Calculated properties

* RuBi₄I₂ (ruthenium bismuth iodide) (I4/m): r2SCAN Frohlich binding (hole) 39 meV, Frohlich binding (electron) 15 meV